DFT results

r²SCAN gives Cu₃Ni₃S₈ (R-3m) a bulk modulus K of 107 GPa. r²SCAN gives the Mössbauer hyperfine parameters of 193Ir in Mg₃IrSi₃ (C2/m) a δ(Ir) relative to metallic Ir of 0.73 mm/s. r²SCAN predicts that full-Heusler Co₂FeAl has a zero-point volume expansion of 0.57 % of volume, a V(300 K) of 11.44 Å³/atom, a theoretical density at a temperature of 300 K of 7.28 g/cm^3, a bulk modulus without zero-point or thermal effects of 198 GPa, a B(0 K) of 193 GPa and a B(300 K) of 189 GPa. r2SCAN and r2SCAN+rVV10 gives CuAlP₂S₆ (R3) (remark: signs depend on the cell's orientation) a r33^el of 0.51 pm/V, a r22^el of 0.51 pm/V, a r11^el of -0.22 pm/V, a r51^el of -0.04 pm/V, a r13^el of -0.02 pm/V and a r41^el of 0.00 pm/V.